Crystal; Space group; Case; Theory; Result
rhombohedral zirconium(I) fluoride; R-3m; -; r2SCAN+rVV10; "reflectance (450 nm) 39 %; reflectance (550 nm) 32 %; reflectance (633 nm) 36 %; reflectance (650 nm) 37 %"
4H-carborundum; P63mc; (P_Si–S_C) defect complex; HSE06 hybrid DFT; "binding energy (positive if they attract) (P_Si(+1) + S_C(+2) → P_Si–S_C(+3)) -1.39 eV; binding energy (positive if they attract) (P_Si(+1) + S_C(+1) → P_Si–S_C(+2)) -0.16 eV; binding energy (positive if they attract) (P_Si(+1) + S_C(0) → P_Si–S_C(+1)) 1.22 eV"
rhombohedral carbonyl sulphide; R3m; -; rVV10; formation energy -0.7 eV per atom
SrCoGa4; Pmma; (100) surface, ending in Ga over SrCoGa; r2SCAN meta-GGA; work function 3.9 eV
chalcopyrite AgAlSe2; I-42d; -; ensemble Monte Carlo (on r2SCAN's valleys corrected by HSE06); "mean velocity of electrons over their first 50 nm at 100 kV/cm 3.03 10⁷ cm/s; drift velocity of electrons at 100 kV/cm 1.19 10⁷ cm/s"
monoclinic Sr2LaNi4Ga2; C2/m; -; r2SCAN meta-GGA; "plasma frequency 3.28 eV; rms Fermi velocity 3.84 ×10⁵ m/s; resistivity times mean free path 18.8 ×10⁻¹⁶ Ω m²; lowest plasma frequency 2.16 eV; highest plasma frequency 4.38 eV; resistivity times mean free path along best axis 12.1 ×10⁻¹⁶ Ω m²"
ScSbSe3; -; 2D slab; SOGGA; electron affinity 4.5 eV
cubic YCo; Pm-3m; -; r2SCAN meta-GGA; formation energy -0.1 eV per atom
Hf2Zr3Rh; Cmmm; -; r2SCAN meta-GGA; resistivity times mean free path along worst axis 18.8 ×10⁻¹⁶ Ω m²
orthorhombic Sc3Sb2Se; Immm; -; r2SCAN meta-GGA; "permittivity at 633 nm (ε1) 8.1; permittivity at 633 nm (ε2) 11"
tetragonal ordered Mg0.5Zn0.5Se; P-4m2; neutral point defect V_Zn, Zn-rich regime; r2SCAN+rVV10; "unrelaxed formation energy 4.35 eV; change of net moment 2 μB"
orthorhombic Co2Sn3Pb; Fmm2; pressure: 8 GPa; DFT (PBEsol); lowest optical phonon at the zone centre (negative if imaginary) 106.5 cm⁻¹